Calculated properties

Compound & Space group & Functional & Remark & low-frequency dielectric constant & measured \\
\hline
Ca2ZrTiN4 & P4mm & DFT (PBEsol) & doubtful: two programs disagree under PBEsol & 48.9 & - \\
Bi$_5$Al$_3$Cl$_{12}$ & R$\bar{3}$c & r²SCAN and r²SCAN+rVV10 & - & 11.5 & - \\
InGaSSe$_2$ & Cc & DFT (PBEsol) & doubtful & 12.3 & - \\
In$_2$Ga$_3$P$_3$S$_3$ & Pmm2 & r2SCAN meta-GGA & - & 13.0 & - \\
lithium zinc chloride & P$\bar{4}$2m & r²SCAN+D3(BJ) & - & 4.6 & - \\
TbPO4 & I41/amd & DFT-LDA & - & 8.5 & static permittivity 8.5 (ceramic, microwave frequency) \\
Ba2RhTaO6 & Fm-3m & DFT (PBEsol) & doubtful & 21.4 & - \\
KLaSi2O6 & Fm-3m & r²SCAN+D3(BJ) & - & 22.0 & - \\
cubic titanium diphosphate & Pa$\bar{3}$ & r2SCAN meta-GGA & - & 13.7 & - \\
TaRhSn & F$\bar{4}$3m & r2SCAN meta-GGA & - & 26.7 & - \\
tellurium(IV) oxide & Pnma & r²SCAN and r²SCAN+rVV10 & - & 76.7 & TeO2 (P41212): static permittivity 23.44 (single crystal) \\
Sr2ScAsO6 & Fm-3m & r2SCAN meta-GGA & - & 22.9 & - \\
rock-salt CaSe & Fm-3m & DFT (PBEsol) & - & 12.0 & static permittivity 7.8 \\
BeCdSSe & R3m & DFT (PBEsol) & doubtful & 10.6 & - \\
BiSc(BO$_3$)$_2$ & R$\bar{3}$ & r2SCAN meta-GGA & - & 20.0 & - \\
Mg$_2$Cd$_2$Se$_3$Te & Pm & r2SCAN meta-GGA & - & 8.4 & - \\